Calculated properties

formula & symmetry & case & method & result \\
\hline
triclinic C16H10N4 & P-1, triclinic & - & r2SCAN+rVV10 & m_e* (DOS) 2.5 m_e; effective density of states for electrons at room temperature 1e+20 cm⁻³; E_CB2 − E_CB1 0.88 eV; hole effective mass 4.1 m_e; hole density-of-states effective mass 5.5 m_e; 300 K effective density of valence-band states N_V 3.2e+20 cm⁻³ \\
alpha-calcium hydride & - & calcium-site yttrium (YCa) & r2SCAN with HSE06 band edges & unpaired-electron count n_unp at a net charge of +1 0.00; unpaired-electron count n_unp at a net charge of 0 1 \\